Crystal, Symmetry, Case, Method, Energy of formation [eV/atom], measured
NiAlGa (Ga fraction 0.5), No. 221, randomly substituted solid solution, r²SCAN, -0.52, -
V2MnIr2Ru, I4mm, -, PET-OMat-S (machine-learned potential), -0.25, -
AuCaLaPd, No. 216, -, r²SCAN, -0.80, -
KNa2FeO3, Pnma, -, r2SCAN+U, -1.70, -
H4In3S4Tl, No. 1, -, r2SCAN+D3(BJ), -0.41, -
InTaO2, Pmm2, -, r²SCAN, -2.10, -
HgTm, No. 221, -, SevenNet-0 (machine-learned potential), -0.48, -
Ag2K2S4Ti, No. 5, -, PBEsol, -0.88, -
α-Ta5Si3, I4/mcm, -, SCAN, -0.59, "formation enthalpy -335 kJ/mol, or -0.434 eV/atom (298 K)"
YSbSe, I4/mmm, -, PBEsol, -1.36, -
PtSnSr, No. 198, -, MACE-MPA-0 (machine-learned potential), -0.79, -
Au2InSrZn2, No. 164, -, r²SCAN, -0.47, -